Computed values

| Crystal | Symmetry | Theory | Remark | Onset of direct absorption at 1 per μm [eV] | Theoretical onset above band gap [eV] | Onset of direct absorption at 10 per μm [eV] | Direct absorption at 589 nm [per μm] | Efficiency of an ideal solar cell 0.5 μm thick by direct absorption [%] |
|---|---|---|---|---|---|---|---|---|
| TiAcKO4 | P4/nmm | r2SCAN shifted to the HSE06 gap | - | 4.25 | 0.15 | 5.25 | 0.00 | 0.0 |
| Ga2RaSb2O7 | R32 | r2SCAN shifted to the HSE06 gap | - | 4.70 | 0.26 | 4.71 | 0.00 | 0.0 |
| LaHBrF | R-3m | r2SCAN+rVV10 shifted to the HSE06 gap | - | 5.66 | 0.46 | 5.74 | 0.00 | 0.0 |
| C8H9NO3 | P21 | r2SCAN+rVV10 shifted to the HSE06 gap | - | 3.40 | 0.00 | 3.62 | 0.00 | 1.7 |
| Ca4OCl6 | P6_3mc | r2SCAN shifted to the HSE06 gap | - | 6.90 | 0.11 | 7.05 | 0.00 | 0.0 |
| RhMgCsCl6 | P312 | r2SCAN+rVV10 shifted to the HSE06 gap | - | 3.66 | 0.02 | 3.74 | 0.00 | 0.7 |
| UHoBa2O6 | I4/m | r2SCAN+U shifted to the HSE06 gap | 4f levels left out | 5.52 | 1.50 | 5.71 | 0.00 | 0.0 |
| AlLi2BS4 | I-4 | r2SCAN shifted to the HSE06 gap | - | 4.76 | 0.69 | 5.36 | 0.00 | 0.0 |
| scheelite-type EuLiF4 | - | r2SCAN shifted to the HSE06 gap | - | 5.43 | 0.00 | 6.92 | 0.00 | 0.0 |
| C4H8N10O6 | P2_1/c | r2SCAN+rVV10 shifted to the HSE06 gap | - | 4.15 | 0.00 | 4.16 | 0.00 | 0.0 |
| C4H10O3S | P2_1/c | r2SCAN+rVV10 shifted to the HSE06 gap | - | 6.35 | 0.27 | 7.13 | 0.00 | 0.0 |
| YbP2N4 | Cc | r2SCAN shifted to the HSE06 gap | - | 3.03 | 0.10 | 3.20 | 0.00 | 4.3 |
| KNF6 | R-3m | r2SCAN shifted to the HSE06 gap | - | 5.03 | 0.70 | 5.64 | 0.00 | 0.0 |
| C16H10F10KNO | P-1 | r2SCAN+rVV10 shifted to the HSE06 gap | - | 4.00 | 0.44 | 4.34 | 0.00 | 0.2 |
| KSO2Cl | P2_1 | r2SCAN shifted to the HSE06 gap | - | 4.51 | 0.09 | 4.51 | 0.00 | 0.0 |
| C14H16N6O4 | P2_1 | r2SCAN+rVV10 shifted to the HSE06 gap | - | 5.10 | 0.29 | 5.72 | 0.00 | 0.0 |